Be₂Ca₃F₁₀ (P1̄)
functional: r2SCAN+rVV10
magnetic moment per formula unit: 0.00 μB

MgSr₂H₆ (Fm3̄m)
functional: r2SCANh
total magnetic moment per formula unit: 0.00 μB

Ta4FeCo3Ge4 (P-43m)
functional: DFT-r2SCAN
total spin moment: 1.00 μB per formula unit

PtMn₂Fe (Pmmm)
functional: DFT-PBE
remark: not the ground state; doubtful
net magnetic moment: 1.96 μB per formula unit

Mo₆W₃Se₄S₃₈ (C2)
functional: HSE06+D3
net magnetic moment: 0.00 μB/formula unit

Y2MoN4 (Fddd)
functional: DFT-r2SCAN
total magnetic moment per formula unit: 0.00 μB

delafossite AgFeO2 (R-3m)
functional: DFT-r2SCAN
net magnetic moment: 0.00 μB/formula unit

NaCu₂(SO₄)₂(OH)·H₂O (Cm)
functional: DFT-r2SCAN
net magnetic moment: 0.00 μB/formula unit

TiNiB₆N₆F₆ (P312)
functional: r2SCAN+rVV10
remark: the magnetic order is undecided
magnetic moment: 2.0 μB/formula unit

Sn₃Mg₂O₈ (P6₃mc)
functional: r2SCAN+rVV10
magnetic moment: 0.00 μB per formula unit

In₂P₂O₇ (P2₁/c)
functional: DFT-r2SCAN
magnetic moment: 0.00 μB per formula unit

Ni₆CoPt (Pmm2)
functional: DFT-PBEsol
remark: another spin order may be lower
total magnetic moment: 5.98 μB/formula unit

Ir₂Ru₆V (Cmcm)
functional: DFT-r2SCAN
net moment: 0.00 μB/formula unit

PtGaAlCu₆O₈ (F4̄3m)
functional: DFT-r2SCAN
remark: another spin order may be lower
magnetic moment per formula unit: 6.00 μB

KCsSe (Pnma)
functional: DFT-r2SCAN
net magnetisation: 0.00 μB per formula unit

Al₃Cu₃PtCo (P4mm)
functional: MS2
remark: another spin order may be lower
magnetic moment per formula unit: 0.73 μB

AlPtCoTa (F4̄3m)
functional: vdW-DF-cx
remark: another spin order may be lower
magnetic moment per formula unit: 1.17 μB

2H-CuAlO2 (P63/mmc)
functional: r2SCAN+rVV10
magnetic moment per formula unit: 0.00 μB

B2 MnNi
functional: DFT-PBEsol
net moment: 4.32 μB/formula unit

NiCa₃Cl₈ (R3̄m)
functional: r2SCAN+U+rVV10
total spin moment: 0.00 μB per formula unit

Cd2AuAlS4 (Fmm2)
functional: DFT-r2SCAN
total spin moment per formula unit: 0.00 μB

tetragonal strontium molybdate(VI)
functional: DFT-r2SCAN
net magnetic moment: 0.00 μB per formula unit

cobalt(II) metavanadate (C2/m)
functional: TPSSh
remark: other calculations of this phase find no net moment
magnetic moment: 3.00 μB per formula unit

Re₂FeMnO₈ (P1̄)
functional: r2SCAN+U
total magnetic moment per formula unit: 0.00 Bohr magnetons

CuCsBr₂ (I4̄m2)
functional: r2SCAN+rVV10
total magnetic moment per formula unit: 0.00 μB

simple cubic barium bismuth oxide
functional: DFT-r2SCAN
net magnetisation: 0.00 μB per formula unit

Ru₃Si (Fm3̄m)
functional: TM
total spin moment: 1.85 μB per formula unit

Mn₃Hf₃C (Fd3̄m)
functional: DFT-r2SCAN
remark: the magnetic order is undecided
magnetic moment: 2.3 μB/formula unit

Zr₅HfN₅ (C2/m)
functional: DFT-r2SCAN
magnetic moment: 0.00 μB/formula unit

FeS₂I (C2/m)
functional: DFT-HSE06
total spin moment: 0.00 μB per formula unit

PdCsH₄ (P4/mmm)
functional: r2SCAN+rVV10
net magnetic moment: 0.00 μB/formula unit

Bi₂MnHf₆ (P6̄2m)
functional: DFT-r2SCAN
magnetic moment per formula unit: 0.00 μB